Sr₄CoIr₃O₁₂ in P1̄, no. 2 by r²SCAN+U -> C44 66.5 GPa, C55 69.4 GPa, C14 -3.0 GPa, C15 -0.4 GPa, C24 -5.5 GPa
Nb2Co12P7 in P-6 by r2SCAN -> C11 390 GPa, C12 194 GPa, C13 163 GPa, C33 354 GPa, C44 128 GPa
Ga₂AlTe₃ in C2/m, no. 12 by r²SCAN+rVV10 -> C44 12.6 GPa, C55 11.3 GPa, C66 16.8 GPa, C15 5.1 GPa, C25 5.3 GPa, C35 9.4 GPa
NaBa4B10O18ClF2 in P21/c by r2SCAN -> C46 10.4 GPa
Li₂VO₂(PO₄) in Pna2₁, no. 33 by r2SCAN -> C44 45.2 GPa, C55 45.1 GPa, C66 34.3 GPa
PdTiSe₄ in P2/m, no. 10 by r²SCAN+rVV10 -> C11 89.6 GPa, C12 27.6 GPa, C13 27.0 GPa, C22 118 GPa, C23 24.9 GPa, C33 26.8 GPa
Y2IrSn in P21/m by r2SCAN -> C11 137 GPa, C12 53.4 GPa, C13 38.2 GPa, C22 131 GPa, C23 80.4 GPa, C33 107 GPa
Zr₂Ni₃CuIn₂ in P3m1, no. 156 by r2SCAN -> C11 232 GPa, C12 113 GPa, C13 93.7 GPa, C33 223 GPa, C44 50.6 GPa, C14 3.3 GPa
La₃Mg₂In₄ in C2/m, no. 12 by r2SCAN -> C11 100 GPa, C12 31.7 GPa, C13 14.1 GPa, C22 109 GPa, C23 29.5 GPa, C33 99.7 GPa
NaNO in P2₁/c, no. 14 by r2SCAN -> C46 -0.2 GPa
MgMn₅FeO₁₂ in P1, no. 1 by r²SCAN+U+rVV10 -> C44 19.0 GPa, C55 20.4 GPa, C66 124 GPa, C14 -0.7 GPa, C15 -4.3 GPa, C16 13.0 GPa
Ti₃NiPd₃As₄ in Pm, no. 6 by r2SCAN -> C11 176 GPa, C12 106 GPa, C13 97.6 GPa, C22 207 GPa, C23 122 GPa, C33 248 GPa
ordered BaTe₀.₅S₀.₅ in Pmmn, no. 59 by r²SCAN+rVV10 -> C11 67.8 GPa, C12 11.8 GPa, C13 36.6 GPa, C22 86.7 GPa, C23 11.8 GPa, C33 67.9 GPa
Ni5Cu6 in C2/m by r2SCAN -> C44 116 GPa, C55 50.3 GPa, C66 114 GPa, C15 -23.8 GPa, C25 1.5 GPa, C35 29.4 GPa
Hf₂RuIn in P4/mmm, no. 123 by r2SCAN -> C11 268 GPa, C12 70.0 GPa, C13 92.1 GPa, C33 155 GPa, C44 20.9 GPa, C66 61.8 GPa
C₆H₁₄O₂S₂ in P1̄, no. 2 by r²SCAN+rVV10 -> C45 -0.4 GPa, C46 1.5 GPa, C56 -2.0 GPa
Nb₆Mo₅Fe in Immm, no. 71 by r2SCAN -> C11 311 GPa, C12 128 GPa, C13 191 GPa, C22 361 GPa, C23 131 GPa, C33 312 GPa
Zn₂HfF₈ in C2/m, no. 12 by r2SCAN -> C46 2.2 GPa
Pt5GaAs in P4/mmm by r2SCAN -> C11 281 GPa, C12 198 GPa, C13 181 GPa, C33 270 GPa, C44 75.2 GPa, C66 110 GPa
Ga₂S₃ in C2/m, no. 12 by r²SCAN+rVV10 -> C11 129 GPa, C12 19.1 GPa, C13 14.0 GPa, C22 107 GPa, C23 7.1 GPa, C33 36.5 GPa
Cu5ZnAl4 in P4/mmm by r2SCAN -> C11 141 GPa, C12 132 GPa, C13 138 GPa, C33 140 GPa, C44 95.0 GPa, C66 77.5 GPa
CuMn2Ti3(PO4)6 in P1 by r²SCAN+U -> C44 52.2 GPa, C55 53.8 GPa, C66 56.6 GPa, C14 -7.9 GPa, C15 -9.9 GPa, C16 -4.5 GPa
PbBAsO₅ in P3₁, no. 144 by r2SCAN -> C11 139 GPa, C12 54.9 GPa, C13 61.8 GPa, C33 200 GPa, C44 37.6 GPa, C14 -1.2 GPa
SrIr2Al3 in Cmcm by r2SCAN -> C11 125 GPa, C12 93.8 GPa, C13 48.5 GPa, C22 182 GPa, C23 86.4 GPa, C33 291 GPa